First-principles data

r2SCAN run on (1 0 0) Al2GaN3 surface (Cmc2_1) finished: surface formation energy = 2.25 J m-2
r2SCAN run on (1 1 0) CuSr2GeSi2 surface (Fmmm) finished: surface formation energy = 0.98 J m-2
PET-OMat-S (machine-learned potential) run on (0 1 0) WLuO4 surface (P2/c), 16.4 Å slab finished: surface formation energy = 0.68 J m-2
r2SCAN run on (2 1 0) Mg2Th surface (Fd-3m) finished: surface formation energy = 1.11 J m-2
r2SCAN run on (1 0 3) Ga2CuMn4 surface (I4/mmm) finished: surface formation energy = 1.47 J m-2
r2SCAN run on (1 0 1) MgAg2GeS4 surface (P-42m) finished: surface formation energy = 0.45 J m-2
r²SCAN+rVV10 run on (1 1 0) ordered Cd0.5Zn0.5In2Se2S2 surface (P-4) (remark: may be polar) finished: surface formation energy = 0.69 J m-2
r²SCAN+rVV10 run on Hf2TiS6 (C2/m), (20-1) surface, ending in 3 S over Hf2Ti finished: surface formation energy = 0.16 J m-2
r2SCAN run on elpasolite Rb2NaYF6 (Fm-3m), (110) surface, ending in half a plane of F over Rb2NaYF2 finished: surface formation energy = 0.40 J m-2
r2SCAN run on (1 0 1) chalcopyrite SnBeAs2 surface finished: surface formation energy = 0.83 J m-2
r2SCAN run on (1 0 0) Sn4Cu4Y3 surface (Immm), top layer Sn4Cu4Y3, then Sn4Cu4Y3 finished: surface formation energy = 1.38 J m-2
r2SCAN run on YCo2B2 (I4/mmm), (103) surface, no spin finished: surface formation energy = 2.23 J m-2
r2SCAN run on (1 0 0) Fe13Si3 surface (Pm-3m) finished: surface formation energy = 2.21 J m-2
r²SCAN+rVV10 run on (1 0 2) ordered Mg0.5Zn0.5GeAs2 surface (I-4) finished: surface formation energy = 0.83 J m-2
r2SCAN run on Na5Ta12N20 (C2/m), (201) surface finished: surface formation energy = 1.08 J m-2
PBEsol run on (10-11) SnZr4B2N2 surface (P6_3mc) finished: surface formation energy = 2.24 J m-2